Simulation summary

Calculations on tetragonal Li3Pd2Sb [I41/amd] with r2SCAN meta-GGA yield an E_hull of 34 meV atom⁻¹, an atomisation energy per atom of 3.15 eV/atom, a density of states at the Fermi energy of 0.23 per eV per atom, a Sommerfeld parameter γ from the bare DOS at EF of 3.18 mJ/(mol K²), a ρ of 6.42 g/cc and a spin-orbit-corrected formation energy per atom of -0.571 eV/atom.

With r2SCAN meta-GGA, we obtain for orthorhombic Cu6Ga6Sr [Immm] an E_hull of 42 meV atom⁻¹, an atomisation energy per atom of 3.45 eV/atom, a density of states at the Fermi energy of 0.29 per eV per atom, a Sommerfeld parameter γ from the bare DOS at EF of 9.0 mJ/(mol K²) and a ρ of 7.63 g/cc.

With r2SCAN meta-GGA, we obtain for La2Rh2GeSi [P4mm] an E_hull of 81 meV atom⁻¹, an atomisation energy per atom of 5.51 eV/atom, a density of states at the Fermi energy of 0.45 per eV per atom, a Sommerfeld parameter γ from the bare DOS at EF of 6.42 mJ/(mol K²) and a ρ of 7.44 g/cc.

Calculations on La4MnSn8 [Pmm2] with r2SCAN meta-GGA yield an E_hull of 28 meV atom⁻¹, an atomisation energy per atom of 4.13 eV/atom, a density of states at the Fermi energy of 0.40 per eV per atom, a Sommerfeld parameter γ from the bare DOS at EF of 12.1 mJ/(mol K²), a ρ of 6.90 g/cc and a spin-orbit-corrected formation energy per atom of -0.673 eV/atom.

Calculations on LaAs2P3 [P21/m] with r2SCAN meta-GGA yield an E_hull of 11 meV atom⁻¹, an atomisation energy per atom of 3.96 eV/atom, a density of states at the Fermi energy of 0.05 per eV per atom, a Sommerfeld parameter γ from the bare DOS at EF of 0.72 mJ/(mol K²) and a ρ of 4.70 g/cc.

With r2SCAN meta-GGA, we obtain for tetragonal AlCo2Ir2ZnZr2 [P-4m2] an E_hull of 53 meV atom⁻¹, an atomisation energy per atom of 5.68 eV/atom, a density of states at the Fermi energy of 0.29 per eV per atom, a Sommerfeld parameter γ from the bare DOS at EF of 5.52 mJ/(mol K²), a ρ of 10.74 g/cc and a spin-orbit-corrected formation energy per atom of -0.650 eV/atom.

With r2SCAN meta-GGA, we obtain for SmPdAs [P63mc] an E_hull of 0.0 meV atom⁻¹, a density of states at the Fermi energy of 0.23 per eV per atom, a Sommerfeld parameter γ from the bare DOS at EF of 1.65 mJ/(mol K²) and a ρ of 8.83 g/cc.

With r2SCAN+rVV10, we obtain for tetragonal CaLa4Te5 [I4/m] an E_hull of 20 meV atom⁻¹, an atomisation energy per atom of 5.00 eV/atom, a density of states at the Fermi energy of 0.55 per eV per atom, a Sommerfeld parameter γ from the bare DOS at EF of 13.0 mJ/(mol K²), a ρ of 6.14 g/cc and a spin-orbit-corrected formation energy per atom of -1.832 eV/atom.

With r2SCAN+U+rVV10, we obtain for monoclinic Cl6TlV2 [C2/m] an E_hull of 28 meV atom⁻¹, a density of states at the Fermi energy of 0.37 per eV per atom, a Sommerfeld parameter γ from the bare DOS at EF of 7.83 mJ/(mol K²), a ρ of 3.60 g/cc and a spin-orbit-corrected formation energy per atom of -1.435 eV/atom.

Calculations on Ac [Fm-3m] with r2SCAN meta-GGA yield an E_hull of 18 meV atom⁻¹, an atomisation energy per atom of 3.52 eV/atom, a density of states at the Fermi energy of 1.91 per eV per atom, a Sommerfeld parameter γ from the bare DOS at EF of 4.51 mJ/(mol K²), a ρ of 8.15 g/cc and a spin-orbit-corrected formation energy per atom of 0.000 eV/atom. Measurements on Ac (fcc, Fm-3m) find a density of 10.07 g/cm³ (298 K, X-ray).

Calculations on Ga5Al4 [I4/mmm] with r2SCAN meta-GGA yield an E_hull of 105 meV atom⁻¹, an atomisation energy per atom of 3.07 eV/atom, a density of states at the Fermi energy of 0.38 per eV per atom, a Sommerfeld parameter γ from the bare DOS at EF of 8.10 mJ/(mol K²) and a ρ of 5.04 g/cc.

With r2SCAN meta-GGA, we obtain for monoclinic Ga8Mo2W [C2/m] an E_hull of 84 meV atom⁻¹, an atomisation energy per atom of 3.89 eV/atom, a density of states at the Fermi energy of 0.06 per eV per atom, a Sommerfeld parameter γ from the bare DOS at EF of 1.6 mJ/(mol K²), a ρ of 9.37 g/cc and a spin-orbit-corrected formation energy per atom of -0.069 eV/atom.

With r2SCAN meta-GGA, we obtain for monoclinic Sn2Ti5 [C2/m] an E_hull of 32 meV atom⁻¹, an atomisation energy per atom of 4.61 eV/atom, a density of states at the Fermi energy of 0.73 per eV per atom, a Sommerfeld parameter γ from the bare DOS at EF of 12.04 mJ/(mol K²), a ρ of 6.20 g/cc and a spin-orbit-corrected formation energy per atom of -0.329 eV/atom.

Calculations on tetragonal AgGaMg2 [P4/mmm] with r2SCAN meta-GGA yield an E_hull of 29 meV atom⁻¹, an atomisation energy per atom of 2.45 eV/atom, a density of states at the Fermi energy of 0.31 per eV per atom, a Sommerfeld parameter γ from the bare DOS at EF of 2.88 mJ/(mol K²) and a ρ of 5.15 g/cc.

With r2SCAN meta-GGA, we obtain for tetragonal CeInOS2 [P4/nmm] an E_hull of 1 meV atom⁻¹, an atomisation energy per atom of 5.12 eV/atom, a density of states at the Fermi energy of 0.70 per eV per atom, a Sommerfeld parameter γ from the bare DOS at EF of 8.20 mJ/(mol K²) and a ρ of 5.58 g/cc.

Calculations on MoMn2B4 [Immm] with r2SCAN meta-GGA yield an E_hull of 12 meV atom⁻¹, an atomisation energy per atom of 5.71 eV/atom, a density of states at the Fermi energy of 0.32 per eV per atom, a Sommerfeld parameter γ from the bare DOS at EF of 5.25 mJ/(mol K²) and a ρ of 6.92 g/cc.

Calculations on orthorhombic Cu2Sc2Zn [Immm] with r2SCAN meta-GGA yield an E_hull of 25 meV atom⁻¹, an atomisation energy per atom of 3.75 eV/atom, a density of states at the Fermi energy of 0.76 per eV per atom, a Sommerfeld parameter γ from the bare DOS at EF of 8.95 mJ/(mol K²) and a ρ of 5.62 g/cc.

With r2SCAN meta-GGA, we obtain for tetragonal GeScTb [I4/mmm] an E_hull of 0.0 meV atom⁻¹, a density of states at the Fermi energy of 0.54 per eV per atom, a Sommerfeld parameter γ from the bare DOS at EF of 3.81 mJ/(mol K²), a ρ of 6.57 g/cc and a M_tot (excl. 4f) of 0.90 μB per formula unit.

With r2SCAN meta-GGA, we obtain for tetragonal AlMgSc2 [P4/mmm] an E_hull of 37 meV atom⁻¹, an atomisation energy per atom of 3.60 eV/atom, a density of states at the Fermi energy of 0.50 per eV per atom, a Sommerfeld parameter γ from the bare DOS at EF of 4.76 mJ/(mol K²) and a ρ of 2.75 g/cc.

Calculations on orthorhombic Cu3La2Pd [Pmm2] with r2SCAN meta-GGA yield an E_hull of 11 meV atom⁻¹, an atomisation energy per atom of 4.32 eV/atom, a density of states at the Fermi energy of 0.70 per eV per atom, a Sommerfeld parameter γ from the bare DOS at EF of 9.90 mJ/(mol K²) and a ρ of 7.53 g/cc.

With r2SCAN meta-GGA, we obtain for monoclinic AgS4Sb2 [C2/c] an E_hull of 81 meV atom⁻¹, an atomisation energy per atom of 3.00 eV/atom, a density of states at the Fermi energy of 0.35 per eV per atom, a Sommerfeld parameter γ from the bare DOS at EF of 5.74 mJ/(mol K²), a ρ of 4.67 g/cc and a spin-orbit-corrected formation energy per atom of -0.169 eV/atom.

Calculations on Mg2Cu3Zn [P63/mmc] with r2SCAN meta-GGA yield an E_hull of 0.0 meV atom⁻¹, an atomisation energy per atom of 2.94 eV/atom, a density of states at the Fermi energy of 0.34 per eV per atom, a Sommerfeld parameter γ from the bare DOS at EF of 4.86 mJ/(mol K²) and a ρ of 5.86 g/cc.

With r2SCAN meta-GGA, we obtain for monoclinic IrK2O6Rb3 [C2/m] an E_hull of 0.0 meV atom⁻¹, an atomisation energy per atom of 3.66 eV/atom, a density of states at the Fermi energy of 0.59 per eV per atom, a Sommerfeld parameter γ from the bare DOS at EF of 16.8 mJ/(mol K²), a ρ of 4.85 g/cc and a spin-orbit-corrected formation energy per atom of -1.323 eV/atom.

With r2SCAN meta-GGA, we obtain for tetragonal Ba2NiPd3Sn4 [P-4m2] an E_hull of 32 meV atom⁻¹, an atomisation energy per atom of 4.05 eV/atom, a density of states at the Fermi energy of 0.58 per eV per atom, a Sommerfeld parameter γ from the bare DOS at EF of 13.7 mJ/(mol K²), a ρ of 7.78 g/cc and a spin-orbit-corrected formation energy per atom of -0.643 eV/atom.

With r2SCAN meta-GGA, we obtain for BaPt6Sb4 [I-42m] an E_hull of 106 meV atom⁻¹, an atomisation energy per atom of 4.71 eV/atom, a density of states at the Fermi energy of 0.41 per eV per atom, a Sommerfeld parameter γ from the bare DOS at EF of 10.6 mJ/(mol K²), a ρ of 12.34 g/cc and a spin-orbit-corrected formation energy per atom of -0.456 eV/atom.

Calculations on triclinic BaBi3Sb [P-1] with r2SCAN+rVV10 yield an E_hull of 97 meV atom⁻¹, an atomisation energy per atom of 2.95 eV/atom, a density of states at the Fermi energy of 0.37 per eV per atom, a Sommerfeld parameter γ from the bare DOS at EF of 4.35 mJ/(mol K²), a ρ of 8.42 g/cc and a spin-orbit-corrected formation energy per atom of -0.430 eV/atom.

With r2SCAN meta-GGA, we obtain for trigonal Mg3Ni2Rh [P-3m1] an E_hull of 48 meV atom⁻¹, an atomisation energy per atom of 3.56 eV/atom, a density of states at the Fermi energy of 0.19 per eV per atom, a Sommerfeld parameter γ from the bare DOS at EF of 2.70 mJ/(mol K²) and a ρ of 5.80 g/cc.

With r2SCAN meta-GGA, we obtain for orthorhombic Pd3Si4Zr2 [Cmce] an E_hull of 56 meV atom⁻¹, an atomisation energy per atom of 5.46 eV/atom, a density of states at the Fermi energy of 0.37 per eV per atom, a Sommerfeld parameter γ from the bare DOS at EF of 7.83 mJ/(mol K²) and a ρ of 7.30 g/cc.

With r2SCAN meta-GGA, we obtain for Ca2AuZn6 [P-3m1] an E_hull of 57 meV atom⁻¹, an atomisation energy per atom of 2.16 eV/atom, a density of states at the Fermi energy of 0.48 per eV per atom, a Sommerfeld parameter γ from the bare DOS at EF of 10.08 mJ/(mol K²), a ρ of 6.72 g/cc and a spin-orbit-corrected formation energy per atom of -0.345 eV/atom.

With r2SCAN meta-GGA, we obtain for orthorhombic V3W [Cmcm] an E_hull of 3 meV atom⁻¹, an atomisation energy per atom of 5.54 eV/atom, a density of states at the Fermi energy of 1.07 per eV per atom, a Sommerfeld parameter γ from the bare DOS at EF of 10.08 mJ/(mol K²), a ρ of 10.01 g/cc and a spin-orbit-corrected formation energy per atom of -0.040 eV/atom.

With r2SCAN meta-GGA, we obtain for tetragonal AgGa8 [I4/mmm] an E_hull of 131 meV atom⁻¹, an atomisation energy per atom of 2.71 eV/atom, a density of states at the Fermi energy of 0.36 per eV per atom, a Sommerfeld parameter γ from the bare DOS at EF of 7.56 mJ/(mol K²) and a ρ of 6.97 g/cc.

Calculations on monoclinic Mg3Mn4S8 [C2/m] with r2SCAN meta-GGA yield an E_hull of 34 meV atom⁻¹, an atomisation energy per atom of 4.02 eV/atom, a density of states at the Fermi energy of 0.17 per eV per atom, a Sommerfeld parameter γ from the bare DOS at EF of 6.1 mJ/(mol K²) and a ρ of 3.37 g/cc.